crystal  symmetry  method  unit cell volume [Å³]  number of atoms in the cell  volume per atom [Å³]
HgIn2S4  #227  r2SCANh  1299  56  23.19